Computed values

## clausthalite (lead monoselenide)
PBEsol results
unit-cell volume (8 atoms): 226.8 Å³

## MnNZn [R3m, No. 160]
r2SCAN results
unit cell volume (hexagonal axes): 106.4 Å³
number of formula units Z: 3
volume per atom: 11.82 Å³

## ordered Ba0.5Sr1.5Fe3O6Te [C2/m, No. 12]
r2SCAN results
unit cell volume (48 atoms): 960.0 Å³
volume per atom: 20.00 Å³

## Sn (elemental tin) [P63/mmc, No. 194]
PET-OMat-S (machine-learned potential) results
unit cell volume: 294.4 Å³
number of atoms in the cell: 8

## Hf3Zr3CoAl2 [P-62m]
PBEsol results
volume of the unit cell: 172.5 Å³
number of atoms in the cell: 9

## Ba4Cu2InO10V [Fmm2, No. 42]
r2SCAN results
unit cell volume (72 atoms): 1088 Å³

## ThPTe [P4/nmm]
SevenNet-l3i5 (machine-learned potential) results
volume of the unit cell (6 atoms): 158.5 Å³

## antiperovskite Ca3OSn
HSE06 results
volume of the unit cell (5 atoms): 112.4 Å³